Ag2CdGeSeTe3 in Cm
functional: r²SCAN
volume of the unit cell (Z = 2): 490.8 Å³

Ba2OS in R-3m
functional: r²SCAN
volume of the unit cell (hexagonal axes, 12 atoms): 319.0 Å³
volume per atom: 26.58 Å³

IrAs in Pnma
functional: r2SCAN+rVV10
volume of the unit cell: 126.7 Å³
number of formula units Z: 4

Rb2CuMnCl6 in P-3m1
functional: MACE-MPA-0 (machine-learned potential)
volume of the unit cell: 269.1 Å³
number of formula units Z: 1
volume per atom: 26.91 Å³

Bi2O3 in R-3c
functional: PET-OMAD-S (machine-learned potential)
volume of the unit cell (hexagonal axes): 475.3 Å³
number of atoms in the cell: 30

ordered Si0.5Ge0.5O2 in I-4
functional: PBEsol
volume of the unit cell: 184.5 Å³
number of atoms in the cell: 12

K2CuBr2Cl2 in Fmmm
functional: r2SCAN+rVV10
volume of the unit cell (28 atoms): 833.3 Å³

HfWN2 in P-6
functional: r²SCAN
volume of the unit cell (12 atoms): 138.1 Å³

Zn2Ga2Sn2Sb5P in C2
functional: r²SCAN
volume of the unit cell (24 atoms): 698.5 Å³
volume per atom: 29.11 Å³

tetragonal spinel FeCr2O4
functional: r²SCAN
volume of the unit cell (Z = 4): 291.8 Å³

Ta2Ag in I4/mmm
functional: r²SCAN
volume of the unit cell: 105.9 Å³
number of formula units Z: 2

Sr2PdPtO6 in P312
functional: PBEsol
volume of the unit cell: 150.6 Å³
number of atoms in the cell: 10
volume per atom: 15.06 Å³

Yb3Rh2H12 in P-3m1
functional: r²SCAN
volume of the unit cell: 164.2 Å³
number of atoms in the cell: 17

CsBiS2 in R-3m
functional: r²SCAN
volume of the unit cell (hexagonal axes): 369.3 Å³
number of atoms in the cell: 12

InAlPSb in R3m
functional: RPBE+D3
volume of the unit cell (hexagonal axes): 331.7 Å³
number of formula units Z: 3

Sr3SnF2 in Cmcm
functional: r2SCAN+rVV10
volume of the unit cell (24 atoms): 654.7 Å³